crystal; symmetry; method; ωp (maximum over directions) [eV]; product of bulk resistivity and electron mean free path [10⁻¹⁶ Ω m²]; ρλ along the best axis [10⁻¹⁶ Ω m²]; worst-axis ρλ product [10⁻¹⁶ Ω m²]
HfPo; P4/nmm; r2SCAN+D4; 2.57; 26.7; 22.9; 39.7